rhombohedral Mn2Fr3Br8 (R-3m, rhombohedral) was studied in hybrid DFT (HSE06), where its theoretical band gap equals 0.00 eV.
Within GW (G0W0@HSE06), tetragonal Cd4TeSeS2 (I-42m, tetragonal) is found to have a theoretical band gap of 2.04 eV.
Within hybrid DFT (HSE06), cubic IrAgRb2Cl6 (Fm-3m, cubic) is found to have a theoretical band gap of 2.20 eV.
Within DFT (r2SCAN), monoclinic In7Pt4Y3 (C2/m, monoclinic) is found to have a theoretical band gap of 0.00 eV.